First-principles data

compound	symmetry	functional	spin moment of Ni [μB]
MgNi3C	Pm-3m	vdW-DF2	0.00